Calculated properties

Na3Sc3HfO8 (R-3m) was studied in r2SCAN, where its cohesive energy with SOC equals 6.15 eV/atom.
Within r2SCAN, monoclinic Li4O6PtTi (C2) is found to have a cohesive energy with SOC of 4.94 eV/atom.